[PET-MAD-S 1.6 (machine-learned potential)] GaAl2N3 [#44]: unit cell volume = 129.0 Å³, number of atoms in the cell = 12, volume per atom = 10.75 Å³